Simulation summary

ScHfNi4Si2 (Amm2) / r2SCAN+rVV10 / mean density of states in a window of roughly ±0.2 eV centred on E_F 0.454 states/eV per atom
Hf3In (Pm-3n, No. 223), fixed Ta3In cell / r²SCAN / mean density of states in a window of roughly ±0.2 eV centred on E_F 0.791 states/eV per atom